{"compound": "BSe", "space_group": "Fmm2", "method": "LDA", "cell volume (Z = 8) [Å³]": 256.8}
{"compound": "Mg₆SeSTe₄", "space_group": "C2/m", "method": "r²SCAN", "unit cell volume (Z = 2) [Å³]": 571.5, "volume per atom [Å³]": 23.81}
{"compound": "ZrNbV4", "space_group": "F-43m", "method": "WC", "volume of the unit cell (Z = 4) [Å³]": 368.7}
{"compound": "SnS₂", "space_group": "I4/mcm", "method": "PBEsol", "cell volume V [Å³]": 260.1, "number of formula units Z": 4, "volume per atom [Å³]": 21.68}
{"compound": "HgZn₃Cd₈S₂Se₁₀", "space_group": "P1", "method": "PET-OMat-S+D3(BJ) (machine-learned potential)", "volume of the conventional unit cell (Z = 1) [Å³]": 638.0}
{"compound": "TaO(BO3)", "space_group": "Imma", "method": "r2SCAN+rVV10", "cell volume [Å³]": 313.4, "number of formula units Z": 4}
{"compound": "LaSbO₃", "space_group": "P2₁/m", "method": "MACE-MPA-0 (machine-learned potential)", "conventional cell volume [Å³]": 170.9, "number of formula units Z": 2, "volume per atom [Å³]": 17.09}
{"compound": "AlGaInP₃", "space_group": "P3m1", "method": "PET-MAD-S 1.6 (machine-learned potential)", "unit-cell volume (Z = 1) [Å³]": 132.7, "volume per atom [Å³]": 22.12}
{"compound": "AuCu3-type Sn₃Y", "space_group": "Pm-3m", "method": "r²SCAN", "unit cell volume (4 atoms) [Å³]": 103.5}
{"compound": "HfFeGe", "space_group": "I4/mmm", "method": "PET-OMat-S (machine-learned potential)", "conventional cell volume [Å³]": 189.9, "number of formula units Z": 4}
{"compound": "BiSrO₂Br", "space_group": "Cmcm", "method": "HSEsol", "cell volume (Z = 4) [Å³]": 408.4}
{"compound": "HfCe₃O₈", "space_group": "P4/mmm", "method": "MACE-MPA-0+D3(BJ) (machine-learned potential)", "unit-cell volume (Z = 1) [Å³]": 152.0}
{"compound": "Pd₇MnSb₂", "space_group": "I4/mmm", "method": "r²SCAN", "volume of the unit cell [Å³]": 349.4, "number of atoms in the cell": 20}
{"compound": "Au₂CaBaGe₂", "space_group": "P-3m1", "method": "r²SCAN", "conventional cell volume [Å³]": 149.8, "number of formula units Z": 1}
{"compound": "CdSn3S4", "space_group": "R-3m", "method": "r²SCAN", "volume of the unit cell (hexagonal axes) [Å³]": 562.3, "number of atoms in the cell": 24, "volume per atom [Å³]": 23.43}
{"compound": "Ca₃O₂Te", "space_group": "P-3m1", "method": "r²SCAN", "unit-cell volume [Å³]": 113.3, "number of atoms in the cell": 6}
{"compound": "LaN2", "space_group": "I4/mmm", "method": "HSE06", "unit cell volume [Å³]": 85.55, "number of formula units Z": 2}
{"compound": "In₂RbKAs₂O", "space_group": "Cm", "method": "r2SCAN+rVV10", "volume of the conventional unit cell [Å³]": 366.5, "number of atoms in the cell": 14, "volume per atom [Å³]": 26.18}
{"compound": "Ti₄CN₃", "space_group": "Cmmm", "method": "LDA", "cell volume [Å³]": 147.4, "number of formula units Z": 2}
{"compound": "Ga2NP", "space_group": "P3m1", "method": "PBE", "cell volume [Å³]": 64.56, "number of atoms in the cell": 4}
{"compound": "Hf₃YN₄", "space_group": "P6₃/mmc", "method": "r²SCAN", "cell volume (16 atoms) [Å³]": 195.7}
{"compound": "Pt₃FeV₂", "space_group": "Cmmm", "method": "r²SCAN", "remark": "not the ground state", "unit cell volume [Å³]": 167.7, "number of formula units Z": 2}
{"compound": "ScPo", "space_group": "Fm-3m", "method": "r²SCAN", "volume of the unit cell [Å³]": 224.2, "number of formula units Z": 4}
{"compound": "Ge₄S₂SeTe", "space_group": "I-4m2", "method": "r²SCAN", "conventional cell volume (16 atoms) [Å³]": 354.4}
{"compound": "Cu₂BeGeTe₄", "space_group": "I-42m", "method": "MACE-MPA-0 (machine-learned potential)", "volume of the conventional unit cell (16 atoms) [Å³]": 424.5}
{"compound": "AlZn₂AgO₄", "space_group": "Pmn2₁", "method": "r²SCAN", "unit cell volume [Å³]": 195.0, "number of atoms in the cell": 16}
{"compound": "PdPbF6", "space_group": "R-3m", "method": "HSE06", "unit cell volume (hexagonal axes, Z = 3) [Å³]": 329.6}
{"compound": "stannite Cu2CdSnS4", "space_group": "I-42m", "method": "HSE06", "unit cell volume [Å³]": 345.1, "number of atoms in the cell": 16}
{"compound": "Nb₄Ta₂As₃Sb₃", "space_group": "Cm", "method": "r²SCAN", "volume of the conventional unit cell (Z = 2) [Å³]": 465.2}
{"compound": "Ta7Co6", "space_group": "R-3m", "method": "PBEsol", "unit cell volume (hexagonal axes, 39 atoms) [Å³]": 540.0}
{"compound": "CuLaSb", "space_group": "P-6m2", "method": "r²SCAN", "conventional cell volume [Å³]": 74.67, "number of atoms in the cell": 3, "volume per atom [Å³]": 24.89}
{"compound": "NbMgO₃", "space_group": "Cmcm", "method": "r²SCAN", "volume of the unit cell (Z = 4) [Å³]": 305.3, "volume per atom [Å³]": 15.26}